* CoPt5Cu6 (P-62m): MACE-MPA-0 (machine-learned potential) cell volume 163.5 Å³, number of formula units Z 1
* VFeCoBe (F-43m): r²SCAN cell volume 160.6 Å³, number of formula units Z 4, volume per atom 10.04 Å³
* MgPtS2 (C2/m): r²SCAN+rVV10 cell volume (Z = 2) 146.2 Å³
* Na2YBiTe3Se (Pm): PET-MAD-S 1.6 (machine-learned potential) cell volume 247.8 Å³, number of formula units Z 1, volume per atom 30.97 Å³
* PtNiGeSi (P2_1/m): GGA-PBEsol cell volume (Z = 2) 112.5 Å³
* Y(SH)2I (P2_1/m): r²SCAN+rVV10 cell volume 247.2 Å³, number of formula units Z 2
* NaBi2NbO6 (Pa-3): r²SCAN+U cell volume 631.6 Å³, number of atoms in the cell 40
* cubic Laves phase LaOs2: HSE cell volume (24 atoms) 455.1 Å³, volume per atom 18.96 Å³
* Zr5Bi (Cmmm): r²SCAN cell volume 279.8 Å³, number of atoms in the cell 12, volume per atom 23.32 Å³
* pyrochlore cadmium pyrotantalate: SevenNet-l3i5 (machine-learned potential) cell volume 1164 Å³, number of formula units Z 8
* LiBaGaSb2 (I-4m2): r²SCAN+rVV10 cell volume (Z = 2) 275.7 Å³, volume per atom 27.57 Å³
* Mg2GdAg (I4/mmm): PBEsol+U cell volume (8 atoms) 171.4 Å³, volume per atom 21.42 Å³
* CaPbTe2 (R-3m): r²SCAN+rVV10 cell volume (hexagonal axes, 12 atoms) 401.9 Å³, volume per atom 33.49 Å³
* SnPbSeTe (P4/nmm): r²SCAN cell volume 247.6 Å³, number of formula units Z 2
* NaLiBe2F6 (C2/c): r²SCAN+rVV10 cell volume 384.0 Å³, number of atoms in the cell 40
* PbHfO3 (lead hafnium oxide) (R3m): LDA cell volume (hexagonal axes, 15 atoms) 207.7 Å³